* monoclinic Rb$_2$SiOSe$_2$ [C2/m, #12]: r²SCAN+rVV10 (remark: elastically unstable) ρ 3.51 g cm⁻³
* trigonal Sn$_3$Se$_2$Te [P$\bar{3}$m1, #164], started as P3m1: PET-OMAD-S (machine-learned potential) (remark: doubtful: it includes the strain energy of another functional's geometry) formation energy from the elements -0.39 eV/atom